Calculated properties

Ti6N2O(10-10) in P-31m, #162, 13.4 Å film by r2SCAN+D3(BJ)-ATM => vacuum work function 3.1 eV
KInTe2 in I4/mcm, #140 by r2SCAN+rVV10 => total magnetic moment per atom 0.0 μB per atom
Au3Zn13 in Amm2, #38 by DFT (r2SCAN) => Au 5d partial density of states at the Fermi level per eV per Au atom 0.077, Zn 3d partial density of states at the Fermi level per eV per Zn atom 0.010
Hf3NiCu2Al3 in P-62m, #189 by DFT (r2SCAN) => real part of the dielectric function at 633 nm 1.7, imaginary part of the relative permittivity at 633 nm 21
Pd2TaGa in P4/mmm, #123 by DFT (r2SCAN) => avg. Bader vol. (Pd) 17.0 Å^3, avg. Bader vol. (Ta) 14.9 Å^3, avg. Bader vol. (Ga) 11.8 Å^3
Pd3S in R32, (0001) surface by DFT (r2SCAN) (remark: perhaps lowered by a distortion) => surface energy per unit area 0.2 J/m^2
MgRh2Zn6 in C2/m, #12 by DFT (r2SCAN) => average Bader charge of Mg 1.59 e, average Bader charge of Rh -0.96 e, average Bader charge of Zn 0.06 e
SrNiS3 in P63/mmc by OFR2 => N(E) within ~0.4 eV of E_F 0.455 states/eV per atom
Au3GaSb2 in I4/mmm, #139, on the lattice of Au3InSb2 by hybrid DFT (HSE06) => N(E) within ~0.2 eV of E_F 0.299 states/eV per atom
Sr2Pt5B4 in C2/m, #12 by DFT (r2SCAN) => Sr 4d partial density of states at the Fermi level per eV per Sr atom 0.17, Pt 5d partial density of states at the Fermi level per eV per Pt atom 0.19, B 2p partial density of states at the Fermi level per eV per B atom 0.19
RbAgPtF6 in P312 by DFT (r2SCAN) => distance between the nearest platinum and fluorine atoms 1.95 Å, distance between the nearest silver and fluorine atoms 2.45 Å, distance between the nearest rubidium and fluorine atoms 2.81 Å
Rh2O3(II)-type Fe2O3 in Pbcn by PBEsol+U => static k value 32; vs measured: Fe2O3 (hematite, R-3c): static permittivity = 25 (mineral)
LaRu2Si2 in I4/mmm, #139 by DFT (r2SCAN) => density 7.38 g/cm^3, energy above the convex hull of competing phases -106 meV per atom, cohesive energy (E_coh) 6.12 eV per atom, DOS at E_F 0.37 per eV per atom
K3NaCu2As2 in Pm by DFT (r2SCAN) => atomic volume 26 Å^3/atom
BiInSn2Br8 in P-1, #2 by r2SCAN+rVV10 => V_zz(Bi) -6.92 ×10²¹ V/m², electric field gradient asymmetry η at the bismuth nucleus 0.21, absolute value of eQV_zz/h at the bismuth nucleus 70.6 MHz, Bi NQR frequency ν_NQR (highest line) 11.7 MHz, V_zz(In) -3.04 ×10²¹ V/m², electric field gradient asymmetry η at the indium nucleus 0.29
InSbTe3 in P2_1/m, #11 by r2SCAN with spin–orbit coupling (remark: The undoped crystal's own electrons and holes change the coefficient by 10 μV/K or more up to 10²⁰ per cm³ at 300 K, up to 10²¹ at 600 K and up to 10²¹ at 900 K, and the second set's often at heavier doping and lower temperature too. Those values, of which some even have their sign reversed, hang on the overlap, and on giving electrons and holes the same relaxation time. r2SCAN can close a real gap. HSE06 gives these bands no gap) => undoped electrical conductivity over relaxation time along the best-conducting direction at room temperature 14 ×10¹⁸ per Ω m s, undoped electrical conductivity over relaxation time along the best-conducting direction at 600 K 22 ×10¹⁸ per Ω m s, undoped electrical conductivity over relaxation time along the best-conducting direction at 900 K 32 ×10¹⁸ per Ω m s, second-highest principal conductivity over scattering time at room temperature without doping 14 ×10¹⁸ per Ω m s, second-highest principal conductivity over scattering time at 600 K without doping 22 ×10¹⁸ per Ω m s, second-highest principal conductivity over scattering time at 900 K without doping 31 ×10¹⁸ per Ω m s